First-principles data

Q: What does r2SCAN+rVV10 give for RhAcS3 in No. 62?
A: The unit cell volume (20 atoms) is 410.2 Å³.

Task: estimate the PBEsol result for MoCdN2 in No. 186.
Answer: unit cell volume 94.51 Å³ and number of atoms in the cell 8

Task: estimate the vdW-DF3-opt2 result for HfTe2 in P-3m1.
Answer: unit cell volume (Z = 1) 88.83 Å³ and volume per atom 29.61 Å³

Task: estimate the PBE+U result for Mn10Sr3O17 in No. 166.
Answer: unit cell volume (hexagonal axes, 90 atoms) 1161 Å³ and volume per atom 12.90 Å³

Task: estimate the PBEsol result for YRbS2 in No. 166.
Answer: unit cell volume (hexagonal axes, Z = 3) 317.1 Å³ and volume per atom 26.43 Å³

Q: What does r2SCAN+rVV10 give for C20H12N6O2 in No. 14?
A: The unit cell volume (Z = 2) is 797.6 Å³.

Q: What does r2SCAN+rVV10 give for ScInGaTiO6 in R3?
A: The unit cell volume (hexagonal axes, Z = 3) is 333.4 Å³ and the volume per atom is 11.11 Å³.

Q: What does r2SCAN+rVV10 give for Rh2ThAs in No. 33?
A: The unit cell volume (32 atoms) is 586.9 Å³.

Q: What does r2SCAN+U give for V2LiK3Cl9 in No. 12?
A: The unit cell volume is 719.1 Å³ and the number of formula units Z is 2.

Task: estimate the r2SCAN result for SnCeO4 in No. 123.
Answer: unit cell volume 73.43 Å³ and number of atoms in the cell 6

Task: estimate the PBEsol result for InPt2Er2 in No. 127.
Answer: unit cell volume 212.0 Å³ and number of formula units Z 2

Task: estimate the PET-OMat-S (machine-learned potential) result for Ge3P4 in No. 215.
Answer: unit cell volume 145.5 Å³, number of formula units Z 1 and volume per atom 20.79 Å³